{"formula": "HfAs", "sg": "P4/nmm", "xc": "DFT (r2SCAN)", "remark": "doubtful", "unit-cell volume [Å³]": 78.68, "number of formula units Z": 2}
{"formula": "EuSi2O2N2", "sg": "P1", "xc": "DFT (r2SCAN)", "unit-cell volume (28 atoms) [Å³]": 360.4, "volume per atom [Å³]": 12.87}
{"formula": "C12H20Ge2O2", "sg": "P21/c", "xc": "r2SCAN+rVV10", "unit-cell volume (72 atoms) [Å³]": 720.7, "volume per atom [Å³]": 10.01}
{"formula": "BaZnSi", "sg": "P63/mmc", "xc": "r2SCAN+rVV10", "unit-cell volume (6 atoms) [Å³]": 159.1}
{"formula": "OsO4", "sg": "C2/c", "xc": "DFT (LDA)", "unit-cell volume [Å³]": 279.4, "number of atoms in the cell": 20}
{"formula": "Ba2IrO6", "sg": "Fm-3m", "xc": "DFT (r2SCAN)", "unit-cell volume [Å³]": 546.5, "number of atoms in the cell": 36, "volume per atom [Å³]": 15.18}
{"formula": "Ag2VI3O11", "sg": "Pbca", "xc": "r2SCAN+D4", "unit-cell volume [Å³]": 1907, "number of formula units Z": 8}
{"formula": "HgZn2S3", "sg": "Imm2", "xc": "DFT (r2SCAN)", "unit-cell volume [Å³]": 257.7, "number of formula units Z": 2}